First-principles data

## NbCo2 [P6_3/mmc], +1.6% (0001) biaxial strain
PBEsol+DMFT results
calculated VBM–CBM gap: 0.0 eV
measured: unstrained NbCo2 (MgCu2 type, Fd-3m): band gap = 0 eV (a metal, no gap)

## HgGa2Te2S2 [C2]
r2SCAN+rVV10 shifted to the HSE06 gap results
index of refraction at 4° to the a-axis for a wavelength of 589 nm: 3.12
refractive index along the b axis at 589 nm: 3.12
refractive index at 589 nm for light polarized nearly perpendicular to the ab plane: 3.46

## MgHg2Se3 [Cmc2_1]
HSE06 results
highest zone-center phonon frequency of the computed cell: 274.7 cm-1

## Fe5Co3 [Pmmm]
r2SCAN + spin-orbit coupling results
magnetic hardness parameter κ: 0.11
magnetic polarization J (spin only): 2.45 T

## strontium nitride fluoride (Sr2NF) [Fd-3m], S_N, growth conditions most conducive to defect formation
r2SCAN with HSE06 band edges results
remark: further charges may be stable
defect formation energy of the 0 charge state for EF at the valence band edge: 2.00 eV

## CaMnC [P4/nmm]
r2SCAN+rVV10 results
remark: metallic, and in good metals electrons carry most of the heat
Pugh's ductility index (B/G): 1.60
longitudinal acoustic velocity: 6.00 km/s
transverse wave speed cT: 3.50 km/s
average elastic wave velocity vm: 3.89 km/s
Debye temperature TD: 457 K
lower limit of lattice thermal conductivity: 1.1 W/m·K

## YAgIn [P-6m2]
r2SCAN results
density of electronic states at εF: 0.64 per eV per atom

## ZrCo3Ge2Si2 [Pm]
PBEsol results
mean density of states in a window of roughly ±0.2 eV centred on EF: 0.687 states/eV per atom
G_VRH: 52.00 GPa
Hill-averaged Young's modulus: 140.8 GPa
VRH Poisson's ratio: 0.354
longitudinal wave speed cL in a polycrystal: 5.631 km/s
vt (polycrystal): 2.678 km/s

## LaBiO3 [R3c]
r2SCANh results
formation energy: -2.4 eV per atom

## niobium monoselenide (NbSe) [P-6m2], in the unit cell of NbS
r2SCAN results
lowest zone-center optical phonon frequency (negative if imaginary): 317.4 cm-1

## amorphous In2O3, Se_In
HSE06 results
remark: this method missed its lab check; a learned potential made the glass; often inside a band
standard deviation of the vertical +2 → +3 trap level above the valence band edge, taken over sites: 0.18 eV

## B19 TiAu
r2SCAN results
Vzz at the Ti nucleus: -1.19 ×10²¹ V/m²
η of the EFG at Ti: 0.93
modulus of the titanium nuclear quadrupole coupling e²Qq/h: 7.09 MHz
highest-frequency Ti NQR line: 1.38 MHz